Computed values

formula & symmetry & theory & absorption length at 30.4 nm (TDDFT) [nm] & absorption length at 58.4 nm (TDDFT) [nm] & reflectance at a wavelength of 30.4 nm from time-dependent density functional theory [%] & reflectance at a wavelength of 58.4 nm from time-dependent density functional theory [%] \\
\hline
Sr$_{2}$Rh$_{2}$Al & No. 15 & r2SCAN meta-GGA & 20.4 & 10.8 & 0.96 & 4.62 \\